Q: What does r2SCAN meta-GGA give for WPt3 (I4/mmm)?
A: The unit-cell volume (8 atoms) is 121.5 Å³ and the volume per atom is 15.19 Å³.